| compound | space group | theory | remark | result |
|---|---|---|---|---|
| LiCr2O4 | P2/m | r2SCAN+U | - | net magnetic moment per formula unit 5.00 μB |
| LiGeBr3 | R-3 | DFT-PBE | - | total spin moment per formula unit 0.00 μB |
| MnPt3Se8 | C2/m | rev-vdW-DF2 | another spin order may be lower | net moment 2.49 μB per formula unit |
| Co3CuAl4 | Pmmm | MS-PBEl | another spin order may be lower | magnetic moment per formula unit 2.16 μB |
| KCeHg4 | F-43m | DFT-PBE | - | magnetic moment 0.00 μB/formula unit |
| K2AgVS4 | Fddd | r2SCAN+rVV10 | - | net moment per formula unit 0.00 μB |
| Cs4FeGe2O7 | P-1 | PBE+U | another spin order may be lower | total spin moment per formula unit 4.00 μB |
| SrTa2O3(BO3)2 | R32 | DFT-r2SCAN | - | net moment 0.00 μB per formula unit |
| CsRhCl3 | Pm-3m | r2SCAN+rVV10 | - | net moment 0.00 μB/formula unit |
| Rb2HgCdBr6 | Fm-3m | r2SCAN+rVV10 | - | total spin moment 0.00 μB per formula unit |
| NaPdH | Cmcm | DFT-r2SCAN | - | net magnetic moment 0.00 μB per formula unit |
| Pd4ZnAl3 | R3 | DFT-r2SCAN | - | magnetic moment 0.00 μB per formula unit |